Simulation summary

Compound  Space group  Functional  Result
InGaP2  P3m1  rSCAN  volume of the conventional unit cell 365.8 Å³; number of atoms in the cell 16; volume per atom 22.87 Å³
Cd3Se2Sn2Te3  C2/m  LDA  unit cell volume (Z = 2) 526.4 Å³
ordered Rb0.5Li0.5Cl  Cmcm  r2SCAN0  volume of the unit cell (16 atoms) 426.4 Å³
cinnabar HgTe  P3121  GGA-PBEsol  cell volume V (6 atoms) 179.2 Å³; volume per atom 29.86 Å³
CaPt3  Pm-3m  r²SCAN  volume of the unit cell (Z = 1) 67.24 Å³
MgO  Fm-3m  PBE+SOC  conventional cell volume 76.57 Å³; number of atoms in the cell 8
K3In2  P4132  r²SCAN  conventional cell volume (20 atoms) 779.2 Å³
AlAs2In2Sb  C2/m  r²SCAN  unit cell volume (12 atoms) 276.2 Å³; volume per atom 23.02 Å³